Simulation summary

PdAuBi [I4mm]
functional: r2SCAN meta-GGA
Bi 6p orbital occupancy per atom: 3.1
band center ε_6p − E_F of occupied Bi states: -4.06 eV

Sc₅Ge₃S(101̄0) surface [P6₃/mcm], Sc-terminated, with Sc and Ge beneath
functional: r2SCAN meta-GGA
electron work function: 3.02 eV

a-Si₀.₆₄Al₀.₂₇Ca₀.₀₉O₁.₂₂₆N₀.₃₆₆
functional: r2SCAN+rVV10
remark: a learned potential made the glass; this method failed its lab check; its conductivities tend to be low
thermal conductivity at 300 K from Allen-Feldman theory: 1.04 W m⁻¹ K⁻¹
heat diffusivity at 300 K: 0.522 mm²/s

Mg₂Hg₄S₄TeSe [Cm]
functional: GGA-PBEsol
V/N: 26.5 Å³/atom

CuMg₂Ta₂O₈ [C2/c]
functional: r2SCAN meta-GGA
remark: elastically unstable
D_calc: 6.94 g/cm^3

Cu20Fe2O13 [C2]
functional: r2SCAN+U
maximum local magnetic moment: 3.64 μ_B
magnetization: 0.00 T
energy of the lowest non-ferromagnetic order relative to the ferromagnetic state: -222 meV per magnetic atom

MgZn2(AsO4)2 [P21/c], electrons
functional: HSE06 + SOC
(S²σ/τ)_max at T = 600 K: 7.3 ×10¹⁰ W/(m K² s)
(S²σ/τ)_max at T = 900 K: 13 ×10¹⁰ W/(m K² s)

Co₂₃B₆(100) surface [Fm3̄m], B-terminated, with 4 Co beneath
functional: r2SCAN meta-GGA
electron work function: 4.52 eV